Simulation summary

Q: What does r2SCAN+U give for iron(II) selenate (FeSeO₄) [Pmn2₁]?
A: The electron DOS mass mde is 0.46 m₀, the effective density of states in the conduction band at 300 K is 7.9e+18 cm^-3, the separation between the lowest conduction band and the next one of the same spin is 1.04 eV, the hole effective mass is 29 m₀, the hole DOS mass mdh is 16 m₀ and the effective valence band density of states (300 K) is 1.6e+21 cm^-3.

Task: estimate the r2SCAN+rVV10 result for CsYCd2Br8 [C2/m].
Answer: V/N 35.5 Å^3/atom

Q: What does r2SCAN give for C₂Co₂La [I4/mmm]?
A: The average volume of lanthanum atoms by Bader partitioning is 19.4 Å³, the average volume of cobalt atoms by Bader partitioning is 9.3 Å³ and the average volume of carbon atoms by Bader partitioning is 11.2 Å³.

Task: estimate the r2SCAN result for AgAsO₆Te [P3̄1c].
Answer: rms thermal displacement of Ag atoms parallel to c at 298 K 0.102 Å, rms vibrational amplitude of silver in a direction perpendicular to c at 298 K 0.134 Å, rms thermal displacement of As atoms parallel to c at 298 K 0.095 Å, rms vibrational amplitude of arsenic in a direction perpendicular to c at 298 K 0.068 Å, rms thermal displacement of Te atoms parallel to c at 298 K 0.096 Å and rms vibrational amplitude of tellurium in a direction perpendicular to c at 298 K 0.066 Å

Task: estimate the r2SCAN result for MnSi₃V₁₂ [Pmmm].
Answer: bulk modulus 185 GPa

Task: estimate the r2SCAN+U result for K₅O₅Pu [C2/c].
Answer: size of the spin moment per plutonium atom with spin-orbit interaction included 2.57 μB and total ms (with SOC) 2.89 μB per formula unit

Q: What does r2SCAN+rVV10 give for CsRbAu2ZrTe4 [P2]?
A: The E above hull is 4 meV atom⁻¹, the crystal binding energy relative to isolated atoms is 3.68 eV per atom, the ρ_calc is 6.57 g/cm^3 and the heat of formation with spin-orbit effects included is -0.871 eV per atom.

Q: What does r2SCAN give for Ca₂N₂Sn₃Sr₅ [Cmmm]?
A: The calcium electric field gradient (Vzz) is -7.88 ×10²¹ V/m², the asymmetry parameter of the electric field gradient at Ca is 0.10, the size of the Ca NMR quadrupolar coupling CQ is 7.77 MHz, the highest zero-field quadrupole resonance frequency of the Ca nuclei is 1.66 MHz, the nitrogen electric field gradient (Vzz) is 1.90 ×10²¹ V/m² and the asymmetry parameter of the electric field gradient at N is 0.10.

Q: What does r2SCAN+rVV10 give for InLa₅S₄ [I4/m]?
A: The La 5d PDOS at EF (states/eV/La atom) is 0.52, the La 4f PDOS at EF (states/eV/La atom) is 0.11, the In 5s PDOS at EF (states/eV/In atom) is 0.004, the In 5p PDOS at EF (states/eV/In atom) is 0.42 and the S 3p PDOS at EF (states/eV/S atom) is 0.051.

Task: estimate the r2SCAN+rVV10 result for LiHgTe2 [R-3m].
Answer: ρ_calc 7.54 g/cm^3, crystal binding energy relative to isolated atoms 2.17 eV per atom and density of states at the Fermi level 0.566 per eV per atom

Task: estimate the r2SCAN result for Ba3Pd4Ag2 [C2/m].
Answer: E_form -0.43 eV per atom

Task: estimate the r2SCAN result for NiPtRuV [Pmmm].
Answer: net magnetization 0.14 T and spin polarization ratio at the Fermi level -58 %

Q: What does dielectric-dependent PBE0 give for 4H-SiC covered by a-Si₀.₇Y₀.₃O₁.₈₅ (remark: a learned potential made the glass)?
A: The calculated band-gap energy of the gate insulator is 7.810 eV.

Q: What does r2SCAN give for F₅InNb [Imma]?
A: The E above hull is 73 meV atom⁻¹, the crystal binding energy relative to isolated atoms is 4.72 eV per atom and the ρ_calc is 3.74 g/cm^3.

Task: estimate the r2SCAN shifted to the HSE06 gap + SOC result for BaBrTeTl [R3̄m].
Answer: calculated offset of the absorption onset above the band gap 0.20 eV, photon energy at which the direct absorption coefficient reaches 10 μm⁻¹ 2.43 eV, direct-transition absorption coefficient α(589 nm) 0.46 per μm and ideal solar conversion efficiency of a 0.5 micron thick PV cell without phonon-assisted absorption 18.0 %

Q: What does r2SCAN+rVV10 give for RuTe₃Y₄ [Cmmm]?
A: The mean Bader effective charge QB of Y is 1.66 e, the mean Bader effective charge QB of Ru is -2.37 e and the mean Bader effective charge QB of Te is -1.42 e.

Task: estimate the r2SCAN result for Ag₂CaSn [Pmmn] (remark: doubtful: it relaxed to a cell whose proportions differ from the given one's by over 8%).
Answer: V/N 22.8 Å^3/atom

Q: What does HSE06 give for α-SrCN2 [Pnma]?
A: The ε∞ is 2.96, the refractive index (RI) is 1.72, the optical birefringence is 0.301, the reflectance R (hν < Eg) is 0.070 and the electronic contribution to the polarizability is 6.30 Å³ per formula unit.

Task: estimate the AMSET without the carriers' screening of phonons (r2SCAN's bands fitted to HSE06's, with spin-orbit coupling) result for N₂SrZr [R3̄m].
Answer: AMSET-calculated hole mobility μh at 600 K 18 cm²/Vs, p-type PF_max (AMSET, 600 K) 7.1 μW/(cm K²), thermoelectric power from AMSET for 10¹⁹ holes/cm³ at 600 K 332 μV/K, ZT_max (p-type, T = 600 K, κph assumed) 0.31, μh (AMSET, 600 K, second-best axis) 23 cm²/Vs and inverse hole lifetime due to polar phonons in the impurity-free crystal at 600 K 151.8 per ps

Q: What does r2SCAN+U give for YCrIrO6 [P-31c]?
A: The size of the spin moment per chromium atom with spin-orbit interaction included is 2.23 μB, the size of the spin moment per iridium atom with spin-orbit interaction included is 0.95 μB and the size of the spin moment per oxygen atom with spin-orbit interaction included is 0.16 μB.

Q: What does r2SCAN give for Hf2In5 [P4/mbm]?
A: The absorption cross section per unit volume of a small sphere in water from 400 to 700 nm is 13 μm²/μm³ and the absorption cross section per unit volume of a small sphere in water from 700 to 1350 nm is 4.7 μm²/μm³.

Task: estimate the HSE06 result for a (011̄2)-oriented CoMnO₃ surface [R3̄] (O-terminated, with O and Co beneath, from the bulk band edges).
Answer: conduction band minimum below the vacuum level 4.18 eV

Q: What does r2SCAN give for zirconium diantimonide (ZrSb₂) [P4/nmm]?
A: The density of electronic states g(E) within roughly 0.2 eV on either side of the Fermi level is 0.387 states/eV per atom, the ħω_p (directional average) is 4.246 eV, the intraband plasma energy for polarisation parallel to the basal plane is 4.971 eV, the intraband plasma energy for polarisation parallel to the c axis is 2.158 eV, the (ρλ)_avg over directions is 19.11 10⁻¹⁶ Ω m² and the in-plane ρλ product is 14.24 10⁻¹⁶ Ω m².

Task: estimate the r2SCAN result for Si₄Sr₃ [Immm].
Answer: resistivity × MFP, worst axis 42.1 ×10⁻¹⁶ Ω m²